Computed values

Crystal  Space group  Theory  Elongation ratio of the Wulff shape  Wulff shape flatness  Fraction of the Wulff shape covered by the predominant {hkl} family [%]  Weighted surface energy of the Wulff shape [J m-2]  Sphericity of the Wulff shape
Hg₅Hf₉C₈  C2/m  DFT-r2SCAN  1.01  8.33  82  0.62  0.47